cubic ThLa (#221) / GGA-PBEsol / unit cell volume 63.62 Å³ / number of formula units Z 1
tetragonal Ti₃Ir₂Pd (#123) / GGA-PBEsol / unit cell volume 88.75 Å³ / number of formula units Z 1 / volume per atom 14.79 Å³